Computed values

## Te-As glass (29 at.% As, balance Te)
r2SCAN+rVV10 results
remark: a learned potential made the glass; this method failed its lab check; its conductivities tend to be low
Allen-Feldman thermal conductivity (100 K): 0.126 W/(m K)
Allen-Feldman thermal conductivity (150 K): 0.130 W/(m K)
Allen-Feldman thermal conductivity (200 K): 0.131 W/(m K)
Allen-Feldman thermal conductivity (250 K): 0.132 W/(m K)
Allen-Feldman thermal conductivity (400 K): 0.133 W/(m K)
Allen-Feldman thermal conductivity (500 K): 0.133 W/(m K)

## HgCrO4 (space group Cmcm)
r2SCAN results
electron density of states mass: 2.7 m_e
effective density of conduction states at 300 K: 1.1e+20 per cm³
distance to the next conduction band: 0.22 eV
hole mass: 1.8 m_e
hole density of states mass: 1.7 m_e
effective density of valence states at 300 K: 5.4e+19 per cm³

## Rb2KSbCl6 (space group P2_1/c, no. 14)
r2SCAN+rVV10 results
mean Bader basin volume (Rb): 28.8 Å³
mean Bader basin volume (K): 20.5 Å³
mean Bader basin volume (Sb): 18.3 Å³
mean Bader basin volume (Cl): 36.2 Å³

## V3Fe5B2 (space group P4/mbm, no. 127)
r2SCAN results
electrons per atom (filled shells, V 3d): 3.9
band centre from the Fermi level (filled shells, V 3d): -2.47 eV
electrons per atom (filled shells, Fe 3d): 6.9
band centre from the Fermi level (filled shells, Fe 3d): -2.45 eV
electrons per atom (filled shells, B 2p): 2.8
band centre from the Fermi level (filled shells, B 2p): -4.53 eV

## Ge-Se-Te glass (27 at.% Se and 23 at.% Te, balance Ge)
r2SCAN+rVV10 results
remark: a learned potential made the glass
electronic dielectric constant: 15.8
static dielectric constant: 30.1

## Ag2AlBSe4 (space group I-4, no. 82), missing aluminum atom (v_{Al})
r2SCAN with HSE06 band edges results
remark: further charges may be stable
unpaired electrons (charge +2): 1
unpaired electrons (charge +1): 0.00
unpaired electrons (charge -2): 1
unpaired electrons (charge -3): 0.00

## rutile GeO2, gallium substitutional on germanium complexed with a silicon substitutional on germanium (Ga_{Ge}–Si_{Ge})
HSE06 results
transition level above valence band (+1/0): 0.02 eV
transition level below conduction band (+1/0): 3.72 eV
transition level above valence band (0/-1): 0.35 eV
transition level below conduction band (0/-1): 3.39 eV

## TaNb6W5 (space group Immm, no. 71)
r2SCAN results
plasma frequency: 7.09 eV
rms Fermi velocity: 6.33 ×10⁵ m/s
resistivity times mean free path: 6.91 ×10⁻¹⁶ Ω m²
lowest plasma frequency: 6.69 eV
highest plasma frequency: 7.80 eV
resistivity times mean free path along best axis: 5.87 ×10⁻¹⁶ Ω m²

## Ca2Ag3TaO6 (space group C2/m, no. 12), at 600 K
r2SCAN results
frequency below which heat is carried in 100 nm grains (50%): 100 cm-1
frequency below which heat is carried in 100 nm grains (90%): 242 cm-1

## Ag4Sn (space group I4/m, no. 87)
r2SCAN results
mean Bader basin volume (Ag): 18.0 Å³
mean Bader basin volume (Sn): 20.4 Å³

## ThOSe (space group P4/nmm)
r2SCAN results
formation energy: -3.2 eV per atom

## Cs2NaBiCl6 (space group Fm-3m), on the r2SCAN+rVV10 structure
G0W0@PBE results
calculated least direct gap: 6.09 eV

## MgC2 (space group P4_2/mnm, no. 136), +0.5% biaxial strain in the (001) plane
r2SCAN results
lowest optical phonon at the zone centre (negative if imaginary): -107.1 cm⁻¹
mean electronic relative permittivity: 3.895
long-wavelength refractive index (mean over directions): 1.974
birefringence (extraordinary less ordinary index): -0.156

## AgAuF4 (space group Fddd, no. 70)
r2SCAN results
electron mass (along a): 3.6 m_e
electron mass (along c): 5.2 m_e
electron mass (along b): 15 m_e

## Lu3BiO3 (space group C2/m, no. 12)
r2SCAN+SOC results
remark: The undoped crystal's own electrons and holes change the coefficient by 10 μV/K or more up to 10¹⁸ per cm³ at 300 K, up to 10¹⁹ at 600 K and up to 10²⁰ at 900 K, and the second set's often at heavier doping and lower temperature too. Those values hang on the gap, and on giving electrons and holes the same relaxation time. r2SCAN usually makes a gap too narrow. HSE06 gives these bands a gap of 0.48 eV
undoped Seebeck coefficient (300 K): 446 μV/K
undoped Seebeck coefficient (600 K): 271 μV/K
undoped Seebeck coefficient (900 K): 216 μV/K

## MnCoB3 (space group Cmcm, no. 63)
r2SCAN+SOC results
magnetic anisotropy constant: 0.29 MJ/m³
magnetic anisotropy energy: 0.070 meV per magnetic atom